{"compound": "NiGaCr4S8", "space_group": "F-43m, No. 216", "system": "at 600 K", "method": "r²SCAN", "frequency below which heat is carried in 100 nm grains (50%) [cm-1]": 82, "frequency below which heat is carried in 100 nm grains (90%) [cm-1]": 173}
{"compound": "ZnAl2S4", "space_group": "I-4, No. 82", "system": "at 300 K", "method": "r²SCAN", "frequency below which heat is carried in 100 nm grains (50%) [cm-1]": 71, "frequency below which heat is carried in 100 nm grains (90%) [cm-1]": 140}
{"compound": "La3MnAlSe7", "space_group": "P63", "system": "at 300 K", "method": "r2SCAN+rVV10", "frequency below which heat is carried in 100 nm grains (50%) [cm-1]": 36, "frequency below which heat is carried in 100 nm grains (90%) [cm-1]": 105}
{"compound": "Rb2Pd3S4", "space_group": "Fmmm, No. 69", "system": "at 300 K", "method": "r²SCAN", "frequency below which heat is carried in 100 nm grains (50%) [cm-1]": 89, "frequency below which heat is carried in 100 nm grains (90%) [cm-1]": 159}
{"compound": "Cu6TaNbS8", "space_group": "P-4m2, No. 115", "system": "at 300 K", "method": "r²SCAN", "frequency below which heat is carried in 100 nm grains (50%) [cm-1]": 49, "frequency below which heat is carried in 100 nm grains (90%) [cm-1]": 78}
{"compound": "Na5AmO6", "space_group": "C2/m, No. 12", "system": "at 300 K", "method": "r²SCAN", "frequency below which heat is carried in 100 nm grains (50%) [cm-1]": 86, "frequency below which heat is carried in 100 nm grains (90%) [cm-1]": 526}
{"compound": "BiAlRhO6", "space_group": "P-31c", "system": "at 300 K", "method": "r²SCAN", "frequency below which heat is carried in 100 nm grains (50%) [cm-1]": 88, "frequency below which heat is carried in 100 nm grains (90%) [cm-1]": 232}
{"compound": "NiAu2F8", "space_group": "P2_1/c, No. 14", "system": "at 300 K", "method": "r2SCAN+U", "frequency below which heat is carried in 100 nm grains (50%) [cm-1]": 43, "frequency below which heat is carried in 100 nm grains (90%) [cm-1]": 155}
{"compound": "Sr3BiN", "space_group": "P6_3/mmc, No. 194", "system": "at 600 K", "method": "r2SCAN+rVV10", "frequency below which heat is carried in 100 nm grains (50%) [cm-1]": 61, "frequency below which heat is carried in 100 nm grains (90%) [cm-1]": 325}
{"compound": "AgTaTeO6", "space_group": "P-31c, No. 163", "system": "at 600 K", "method": "r²SCAN", "frequency below which heat is carried in 100 nm grains (50%) [cm-1]": 70, "frequency below which heat is carried in 100 nm grains (90%) [cm-1]": 273}
{"compound": "BaBiSbO6", "space_group": "P-31c, No. 163", "system": "at 300 K", "method": "r²SCAN", "frequency below which heat is carried in 100 nm grains (50%) [cm-1]": 60, "frequency below which heat is carried in 100 nm grains (90%) [cm-1]": 231}
{"compound": "SnSi2O6", "space_group": "C2/c", "system": "at 600 K", "method": "r²SCAN", "frequency below which heat is carried in 100 nm grains (50%) [cm-1]": 91, "frequency below which heat is carried in 100 nm grains (90%) [cm-1]": 411}